At the AM05 level, cubic MgZrRu4 (space group F-43m) shows a volume of the conventional unit cell of 374.3 Å³ and a number of formula units Z of 4.

At the DFT (r2SCAN) level, YPtB (space group Pbca) shows a unit cell volume of 426.7 Å³, a number of atoms in the cell of 24 and a volume per atom of 17.78 Å³.